First-principles data

Substitutional Sm on the Mg site in Mg2GeO4 (Pnma, orthorhombic) (site 4c at 0.22 0.25 0.49) was studied in r2SCAN with HSE06 band edges, where its number of unpaired spins in the +1 charge state (4f electrons not counted) equals 0.00, its number of unpaired spins in the 0 charge state (4f electrons not counted) equals 1 and its number of unpaired spins in the -1 charge state (4f electrons not counted) equals 0.00.
YCrO3 (R-3c, rhombohedral) was studied in r2SCAN+U, where its E_above_hull equals 60 meV per atom and its density ρ equals 5.74 g/cm3. Measurements on YCrO3 (perovskite, Pnma) find a density of 5.746 g/cm³ (from unit-cell volume).
Within r2SCAN+rVV10, the (010) surface of AgC2S2O6F6 (P-1) (ending in O over F) is found to have a surface energy of 0.2 J/m2.
Hg2Zn4SeTe5 (P3m1) was studied in PET-OMat-S (machine-learned potential), where its wavenumber of the lowest-lying optical phonon at the Brillouin zone centre (negative if imaginary) equals 17.58 cm⁻¹.
Within r2SCAN+rVV10 shifted to the HSE06 gap, xilingolite (Pb3Bi2S6) is found to have a calculated excess of the optical onset over the energy gap of 0.59 eV, a lowest photon energy with direct absorption coefficient α_dir ≥ 10 μm⁻¹ of 2.12 eV, a linear absorption coefficient (direct transitions, 589 nm) of 9.6 per μm and an ideal solar cell efficiency η (thickness L = 0.5 μm, direct absorption) of 18.6 %.
Ca5Ga6O14 (Cmc2_1, orthorhombic) was studied in r²SCAN, where its magnetic moment per atom equals 0.0 μB per atom.
Within r²SCAN, perovskite SmScO3 is found to have an average self-force constant of Sm of 216 N/m, an average self-force constant of Sc of 274 N/m and an average self-force constant of O of 171 N/m.
CrAlP (I4mm, tetragonal) was studied in r2SCAN+rVV10, where its modulus of rigidity equals 154 GPa and its E-modulus equals 355 GPa.
Within r²SCAN, Li3Ce3PaS8 (R-3m, rhombohedral) is found to have a size of the spin moment per cerium atom with spin-orbit interaction included of 1.00 μ_B, a size of the spin moment per protactinium atom with spin-orbit interaction included of 0.75 μ_B and a total spin magnetization with SOC of 3.90 μB per formula unit.
Within optB88-vdW, CdGaSbTe (R3m, rhombohedral) (biaxially strained by +1.5% in the (0001) plane) is found to have a mean atomic volume of 34 Å^3/atom.
Within r2SCAN with HSE06 band edges, Dy_Ca in β-CaB4O7 (in the growth environment that most promotes this defect) (remark: further charges may be stable) is found to have a defect formation energy at the valence band maximum (q = +1) of -3.42 eV, a defect formation energy at the valence band maximum (q = 0) of 3.49 eV, a defect formation energy at the valence band maximum (q = -1) of 8.84 eV and a defect formation energy at the valence band maximum (q = -2) of 16.51 eV.
a tetragonal TiAlN2 (001) [rock salt (100)] contact to half-Heusler YNiSb (100) was studied in r2SCAN+rVV10 with HSE06 band edges (remark: this method failed a lab check: a barrier's change between two metals on one substrate), where its Schottky barrier height for electrons equals 0.12 eV and its Schottky barrier height for holes equals 0.28 eV.